First-principles data

Q: What does r²SCAN+SOC give for Cu$_3$CrS$_4$ (I$\bar{4}$2m)?
A: The μ$_{orb}$ of Cr (spins ∥ c) is -0.017 μ_B and the Cr orbital moment for magnetization along the a axis is -0.017 μ_B.

Task: estimate the r2SCAN result for BiMg$_2$IrO$_8$ (Cmmm).
Answer: elastic shear modulus 69.6 GPa, elastic modulus (E) 179 GPa, Poisson coefficient 0.29, theoretical density 6.91 g/cm3, inverse volume compressibility 137 GPa and universal anisotropy factor A$_U$ 1.7